{"compound": "CaTi2O4-type MgAl2O4", "method": "HSE", "unit-cell volume (Z = 4) [Å³]": 237.7}
{"compound": "MgPt4AgSb", "space_group": "P4/mmm", "method": "LDA", "unit cell volume [Å³]": 115.9, "number of atoms in the cell": 7}
{"compound": "LiFeSiO4", "space_group": "Pc", "method": "GGA-PBE", "unit-cell volume (Z = 2) [Å³]": 176.3}
{"compound": "HfZr2Ru4Ge2Si2", "space_group": "Immm", "method": "r2SCAN+D3(BJ)", "volume of the unit cell (22 atoms) [Å³]": 346.0}
{"compound": "GaAl2P3", "space_group": "P3m1", "method": "PET-MAD-S 1.6 (machine-learned potential)", "unit-cell volume (6 atoms) [Å³]": 122.6}
{"compound": "SrPd2Bi2", "space_group": "P21/m", "method": "r2SCAN+rVV10", "volume of the conventional unit cell [Å³]": 251.2, "number of atoms in the cell": 10}
{"compound": "CsBaCl3", "space_group": "P4/mbm", "method": "PET-OMAD-S (machine-learned potential)", "unit cell volume [Å³]": 387.3, "number of atoms in the cell": 10}
{"compound": "HfVRe", "space_group": "Imma", "method": "GGA-PBEsol", "cell volume (12 atoms) [Å³]": 194.5}
{"compound": "ZrTiSe4", "space_group": "P-4m2", "method": "PET-OMAD-S (machine-learned potential)", "volume of the conventional unit cell [Å³]": 132.1, "number of formula units Z": 1}
{"compound": "BaAu4Al4", "space_group": "I4/m", "method": "r²SCAN", "unit-cell volume [Å³]": 379.1, "number of formula units Z": 2}
{"compound": "Mg2Sb2O7", "space_group": "C2/m", "method": "r²SCAN", "cell volume V [Å³]": 299.5, "number of formula units Z": 2, "volume per atom [Å³]": 13.61}
{"compound": "Hg2AuCu", "space_group": "P4/mmm", "method": "MACE-MPA-0 (machine-learned potential)", "volume of the conventional unit cell [Å³]": 75.13, "number of formula units Z": 1, "volume per atom [Å³]": 18.78}
{"compound": "CaNi5Si2", "space_group": "I4/mmm", "method": "r²SCAN", "volume of the conventional unit cell (Z = 2) [Å³]": 197.8, "volume per atom [Å³]": 12.36}
{"compound": "Cu2CoSnS4", "space_group": "Fmm2", "method": "GGA-PBEsol", "unit-cell volume (Z = 4) [Å³]": 598.3}
{"compound": "La3Pd4Zn4", "space_group": "Immm", "method": "r²SCAN", "unit cell volume [Å³]": 450.3, "number of atoms in the cell": 22}
{"compound": "Sn2ZrTiO6", "space_group": "P4/mmm", "method": "GGA-PBEsol", "volume of the unit cell [Å³]": 130.4, "number of atoms in the cell": 10, "volume per atom [Å³]": 13.04}
{"compound": "La3MgGaSe7", "space_group": "P63", "method": "r2SCAN+rVV10", "cell volume V [Å³]": 619.0, "number of formula units Z": 2, "volume per atom [Å³]": 25.79}
{"compound": "Ba2CaPd4Sb3", "space_group": "P-4m2", "method": "r2SCAN+rVV10", "unit-cell volume (10 atoms) [Å³]": 245.8}
{"compound": "Ca2FeO3Br", "space_group": "P4/nmm", "method": "r²SCAN", "volume of the unit cell [Å³]": 220.5, "number of formula units Z": 2}
{"compound": "InAl3As4", "space_group": "P3m1", "method": "r²SCAN", "conventional cell volume [Å³]": 193.5, "number of formula units Z": 1, "volume per atom [Å³]": 24.18}
{"compound": "WMo3Te8", "space_group": "Pm", "method": "rev-vdW-DF2", "cell volume [Å³]": 308.1, "number of formula units Z": 1}
{"compound": "MgIn2SnAs4", "space_group": "I-4", "method": "r2SCAN+rVV10", "cell volume (Z = 2) [Å³]": 442.9}
{"compound": "D019 WIr3", "space_group": "P63/mmc", "method": "r²SCAN", "unit cell volume (8 atoms) [Å³]": 115.5, "volume per atom [Å³]": 14.44}
{"compound": "BeCdZn2Se4", "space_group": "R3m", "method": "r2SCAN+D3(BJ)-ATM+SOC", "unit-cell volume (hexagonal axes) [Å³]": 539.3, "number of atoms in the cell": 24}
{"compound": "Al8C2S7O", "space_group": "Cm", "method": "LDA", "cell volume V [Å³]": 645.7, "number of atoms in the cell": 36, "volume per atom [Å³]": 17.94}
{"compound": "SrAu2Al5", "space_group": "Immm", "method": "r²SCAN", "volume of the unit cell [Å³]": 311.8, "number of formula units Z": 2}
{"compound": "Pt5SnSi", "space_group": "P4/mmm", "method": "HSE", "volume of the conventional unit cell (7 atoms) [Å³]": 110.6}
{"compound": "Sc4P3S", "space_group": "Cmmm", "method": "GGA-PBEsol", "unit cell volume (Z = 2) [Å³]": 285.5}
{"compound": "ordered Sn0.5Ge0.5", "space_group": "P63mc", "method": "MACE-MPA-0 (machine-learned potential)", "volume of the unit cell [Å³]": 114.6, "number of atoms in the cell": 4}
{"compound": "MnHfBr6", "space_group": "R-3", "method": "r²SCAN", "cell volume V (hexagonal axes) [Å³]": 694.1, "number of atoms in the cell": 24, "volume per atom [Å³]": 28.92}
{"compound": "Cd5SnS4Se2", "space_group": "P-3m1", "method": "PET-OMAD-S (machine-learned potential)", "unit cell volume (Z = 1) [Å³]": 254.4}
{"compound": "SnAl2", "space_group": "P-3m1", "method": "GGA-PBE", "unit cell volume (Z = 1) [Å³]": 62.77, "volume per atom [Å³]": 20.92}